Simulation summary

## Sc5ZrPt4 [P4/mmm]
DFT-r2SCAN results
unscreened free-carrier plasma energy ħω_p: 5.21 eV
smallest eigenvalue of the unscreened plasma frequency tensor: 2.98 eV
energy of the lowest plasmon mode: 12.39 eV
localised surface plasmon Q factor (−ε_1/ε_2) for 633 nm light: 0.81
percentage of solar radiation absorbed by an opaque slab: 35 %
visible light transmittance of a 10 nm film: 44 %